First-principles data

formula, space group, method, result
AuPtSr2, "Fm-3m, no. 225", r²SCAN, unit cell volume 414.9 Å³; number of formula units Z 4
1T-titanium ditelluride, "P-3m1, no. 164", LDA, unit cell volume (3 atoms) 73.03 Å³
Ta2La5O12, "C2/m, no. 12", r²SCAN, unit cell volume 592.4 Å³; number of atoms in the cell 38
HfZr3CN3, "Amm2, no. 38", LDA, unit cell volume (16 atoms) 188.1 Å³
Al2RaO4, "P6322, no. 182", r²SCAN, unit cell volume 216.3 Å³; number of formula units Z 2
AuCd-type IrMo, -, OFR2, unit cell volume 58.47 Å³; number of atoms in the cell 4
Ta5W, Cmmm, r²SCAN, unit cell volume 211.6 Å³; number of formula units Z 2
MoVC, "Pna21, no. 33", GGA-PBEsol, unit cell volume 136.9 Å³; number of formula units Z 4; volume per atom 11.41 Å³
Ti2AuN, Cmcm, r²SCAN, unit cell volume 212.3 Å³; number of formula units Z 4
CdCu2Eu2, "P4/mbm, no. 127", PBE+U, unit cell volume 254.8 Å³; number of atoms in the cell 10
InCoY2, "Cmcm, no. 63", r²SCAN, unit cell volume (16 atoms) 380.7 Å³; volume per atom 23.80 Å³
NdPdGe2, Cmcm, PET-OMat-S (machine-learned potential), unit cell volume 333.4 Å³; number of atoms in the cell 16